Computed values

compound & space group & system & method & remark & result \\
\hline
scheelite-type CaMoO4 & I41/a & - & r2SCAN & - & band edge's slope at 300 K (valence edge at a fixed lattice) 0.46 meV/K; band edge's zero point shift (valence edge at a fixed lattice) 305 meV; band edge's shift at 300 K (valence edge at a fixed lattice) 379 meV \\
MoNiTi2 & P4/mmm & - & PBEsol & - & volume 14.2 Å³ per atom \\
ordered Hf0.75Ti0.25P & - & thin (11-20)-oriented layer, approximately 7 Å thick, with Sb on the outermost P sites & HSE06 & - & work function 4.22 eV \\
CFe2SiZr & Cmcm & - & r2SCAN & - & elastic constant (C44) 78.3 GPa; elastic constant (C55) 119 GPa; elastic constant (C66) 79.5 GPa \\
CrLi9N5 & P-1 & - & r2SCAN & - & energy above hull 4 meV/atom; cohesive energy 3.48 eV/atom; density 2.27 g/cm³ \\
Ba4Pd3Zn & Pmm2 & - & r2SCAN & - & states at the Fermi level per eV per atom of its element (Ba 5d) 0.67; states at the Fermi level per eV per atom of its element (Pd 4d) 0.090; states at the Fermi level per eV per atom of its element (Zn 3d) 0.006 \\
(CH3NH3)2NaRuBr6 & C2/m & - & HSE06 & - & theoretical band gap 1.94 eV \\
GaB3As3Bi & P3m1 & - & PET-OMAD-S (machine-learned potential) & - & energy of formation 0.28 eV per atom \\
O3Pu2 & P-3m1 & - & r2SCAN+U & - & net moment 0.00 μB per atom \\
NiPtRh2 & P4/mmm & - & r2SCAN & - & magnetisation 0.49 T; spin polarisation at Fermi level -37 % \\
AgPtF6 & C2/c & - & HSE06 & - & theoretical least direct gap 1.62 eV; theoretical band gap with spin-orbit coupling 1.56 eV \\
CuN2Sr2 & I4/mmm & - & r2SCAN+rVV10 & - & elongation of the equilibrium shape 1.18; flatness of the equilibrium shape 1; share of the equilibrium shape on its main form of face 63 %; mean surface energy of the equilibrium shape 0.80 J/m²; formation energy of a 5 nm particle -0.484 eV per atom \\
La2YB10O19 & C2 & - & PBEsol & signs depend on the cell's orientation & piezoelectric stress coefficient (e34) 0.14 C/m²; piezoelectric stress coefficient (e36) -0.02 C/m² \\
AgCuGaInTe4 & I-4 & positive charge carriers (holes) & r2SCAN+SOC & The undoped crystal's own electrons and holes change the coefficient by 10 μV/K or more up to 10¹⁸ per cm³ at 600 K and up to 10¹⁹ at 900 K, and the second set's often at heavier doping and lower temperature too. Those values, of which some even have their sign reversed, hang on the gap, and on giving electrons and holes the same relaxation time. r2SCAN usually makes a gap too narrow. HSE06 gives these bands a gap of 0.90 eV & Seebeck coefficient at 900 K (doping 1e+18 per cm³) -39 μV/K; Seebeck coefficient at 900 K (doping 1e+19 per cm³) 367 μV/K; Seebeck coefficient at 900 K (doping 1e+20 per cm³) 226 μV/K; Seebeck coefficient at 900 K (doping 1e+21 per cm³) 94 μV/K \\
Sc2Fe3Si3 & C2/m & - & r2SCAN & - & energy of formation -0.54 eV per atom \\
Na6ZnBr8 & Fm-3m & - & r2SCAN+rVV10 & - & electron density of states mass 0.45 m_e; effective density of conduction states at 300 K 7.5e+18 per cm³; distance to the next conduction band 1.56 eV; hole mass 4.6 m_e; hole density of states mass 12 m_e; effective density of valence states at 300 K 1.1e+21 per cm³ \\
PtO2(100) on a GeSe(100) substrate & - & - & r2SCAN+rVV10 & - & work of separation 1.95 J/m²; shortest distance across 1.85 Å; interface dipole 1.92 eV \\
BeSiAsP & Cc & (010) surface, ending in BeP over SiAs, from the bulk band edges & r2SCAN & - & surface ionization energy 5.55 eV \\
AuBiO3 & Pnma & - & r2SCAN+rVV10 & - & rms displacement at 298 K (O, a) 0.109 Å; rms displacement at 298 K (O, b) 0.085 Å; rms displacement at 298 K (O, c) 0.091 Å \\
Na2PuS4Sb & P2/m & - & r2SCAN shifted to the HSE06 gap & - & refractive index at long wavelengths 2.55; electronic permittivity 6.52; refractive index at 589 nm 2.77; birefringence at long wavelengths 0.270; birefringence at 589 nm 0.379; onset of direct absorption at 1 per μm 2.34 eV \\
CuGaSe3Zn & Cm & (010) facet, outermost layer CuGaSe3Zn, subsurface CuGaSe3Zn, from the bulk band edges & HSE06 & - & surface electron affinity 4.24 eV \\
KNiO9P3 & R3 & - & r2SCAN+U shifted to the HSE06 gap & - & onset of direct absorption at 1 per μm 6.23 eV; theoretical onset above band gap 0.02 eV; onset of direct absorption at 10 per μm 7.37 eV; direct absorption at 589 nm 0.00 per μm; efficiency of an ideal solar cell 0.5 μm thick by direct absorption 0.0 % \\
FeMnRhSi & F-43m & - & r2SCAN & metallic, and in good metals electrons carry most of the heat & bulk over shear modulus 1.99; longitudinal sound speed 6.10 km/s; transverse sound speed 3.34 km/s; mean sound speed 3.73 km/s; Debye temperature 482 K; minimum lattice thermal conductivity 1.3 W/(m K) \\
Au5GaIn2 & P1 & - & r2SCAN & - & plasma frequency 6.13 eV; rms Fermi velocity 9.39 ×10⁵ m/s; resistivity times mean free path 13.0 ×10⁻¹⁶ Ω m²; lowest plasma frequency 5.67 eV; highest plasma frequency 6.50 eV; resistivity times mean free path along best axis 11.8 ×10⁻¹⁶ Ω m² \\